Within PBEsol+DMFT, Mn2Fe7 (P-31m) (remark: not the ground state) is found to have a γel of 70.128 mJ/(mol K²).